Calculated properties

formula & space group & functional & result \\
\hline
Mg2PtGa & P63/mmc & r2SCAN & volume of the conventional unit cell (8 atoms) 141.6 Å³; volume per atom 17.70 Å³ \\
La4Sc & I4/mmm & r2SCAN & volume of the conventional unit cell (Z = 2) 344.0 Å³; volume per atom 34.40 Å³ \\